At the DFT (r2SCAN) level, LiRu2(P2O7)2 [P-1] shows a convex hull distance ΔE_hull of 8 meV per atom, an E_coh of 5.22 eV atom⁻¹, a density of states at the Fermi level of 0.17 per eV per atom, a γ_band of 8.2 mJ/(mol K²) and a ρ_calc of 3.66 g cm⁻³.
At the DFT (r2SCAN) level, Au3GeSn4Sr2 [P-4m2] shows a convex hull distance ΔE_hull of 32 meV per atom, an E_coh of 3.58 eV atom⁻¹, a density of states at the Fermi level of 0.32 per eV per atom, a γ_band of 7.4 mJ/(mol K²), a ρ_calc of 8.59 g cm⁻³ and a ΔEf with SOC of -0.514 eV atom⁻¹.
According to DFT (r2SCAN), CaPdSi2 [Cmcm] has a convex hull distance ΔE_hull of 43 meV per atom, an E_coh of 4.54 eV atom⁻¹, a density of states at the Fermi level of 0.33 per eV per atom, a γ_band of 3.08 mJ/(mol K²) and a ρ_calc of 4.54 g cm⁻³.
According to DFT (r2SCAN), ScGaSn [Cmcm] has a convex hull distance ΔE_hull of 108 meV per atom, an E_coh of 3.82 eV atom⁻¹, a density of states at the Fermi level of 0.50 per eV per atom, a γ_band of 3.51 mJ/(mol K²), a ρ_calc of 6.18 g cm⁻³ and a ΔEf with SOC of -0.441 eV atom⁻¹.